Computed values

compound & symmetry & method & magnetic moment [μB/formula unit] \\
\hline
CsHgSb & No. 194 & GGA-PBEsol & 0.00 \\
Na$_{2}$Fe$_{2}$Al$_{2}$Mo$_{3}$O$_{16}$ & No. 160 & r2SCAN+U & 0.00 \\
Sn$_{2}$Ge$_{5}$Si & No. 12 & r²SCAN & 0.00 \\
Ag2F5 & P-1 & HSE & 0.00 \\
Ru$_{2}$TiGe & No. 123 & HSE & 0.00 \\
GdSc$_{3}$O$_{6}$ & No. 54 & r²SCAN & 0.00 \\
MnSb$_{2}$S$_{4}$ & No. 11 & r2SCAN+rVV10 & 0.00 \\
Fe$_{2}$Ga$_{3}$Al$_{5}$ & No. 166 & r²SCAN & 3.72 \\